Formula, Space group, Case, Functional, Remark, Result
lanthanum manganese silver nitride La2MnAgN, No. 123, -, r2SCAN, -, mean Bader charge (La) 1.40 e; mean Bader charge (Mn) 0.23 e; mean Bader charge (Ag) -1.29 e; mean Bader charge (N) -1.74 e
intermetallic Mn2FeGa, No. 44, (110) surface, r2SCAN, -, surface energy 1.93 J/m²
intermetallic YSc14Zr, No. 123, -, r2SCAN, -, largest spin moment within a sphere 0.67 μB; best other order less best altermagnet -80 meV per magnetic atom
Pd3W on amorphous ZrO2, -, -, r2SCAN, a learned potential made the glass, work function of the parted electrode 4.548 eV; unrelaxed work of separation 1.067 J/m²
a-Si43H36N21 (density 2.066 g/cm³), -, -, r2SCAN+rVV10, a learned potential made the glass; this method failed its lab check; its conductivities tend to be low, Allen-Feldman thermal conductivity (100 K) 0.309 W/(m K); Allen-Feldman thermal conductivity (150 K) 0.418 W/(m K); Allen-Feldman thermal conductivity (200 K) 0.492 W/(m K); Allen-Feldman thermal conductivity (250 K) 0.545 W/(m K); Allen-Feldman thermal conductivity (400 K) 0.636 W/(m K); Allen-Feldman thermal conductivity (500 K) 0.667 W/(m K)
intermetallic MgCuZn, No. 74, -, r2SCAN, -, elastic constant (C11) 174 GPa; elastic constant (C12) 39.7 GPa; elastic constant (C13) 63.0 GPa; elastic constant (C22) 180 GPa; elastic constant (C23) 55.3 GPa; elastic constant (C33) 161 GPa
AlNaP2O7, No. 14, p-type transport, r2SCAN + spin-orbit coupling, -, Seebeck coefficient at 600 K (doping 1e+18 per cm³) 740 μV/K; Seebeck coefficient at 600 K (doping 1e+19 per cm³) 541 μV/K; Seebeck coefficient at 600 K (doping 1e+20 per cm³) 343 μV/K; Seebeck coefficient at 600 K (doping 1e+21 per cm³) 146 μV/K
Cd2HgSe2S, No. 36, "substitutional lanthanum impurity at the mercury site, in the growth environment that most promotes this defect", r2SCAN+rVV10 with HSE06 band edges, -, formation energy with Fermi level in mid gap 0.88 eV
intermetallic SrCuAgSn2, No. 119, -, r2SCAN, -, interband ε2 (3 eV) 12; interband ε2 (5 eV) 5.6
titanium vanadium nitride TiV3N4, No. 221, dilute solid solution of magnesium, r2SCAN, it replaces V, heat of solution at saturation -0.21 eV; change of volume 0.0 Å³ per solute atom
Y6Pd2In, Immm, -, r2SCAN, -, mean Bader basin volume (Y) 22.1 Å³; mean Bader basin volume (Pd) 32.8 Å³; mean Bader basin volume (In) 45.7 Å³
MgCaP2O7, No. 2, "substitutional fluorine impurity at the oxygen site, Wyckoff position 2i (0.37, 0.1, 0.66), at the chemical potential limit that most favours the defect", r2SCAN with HSE06 band edges, -, formation energy with Fermi level in mid gap 1.06 eV